Computed values

When Hf3Pd3Sb4 in I-43d, No. 220 is calculated with r2SCAN, the unit cell volume (40 atoms) is 824.0 Å³.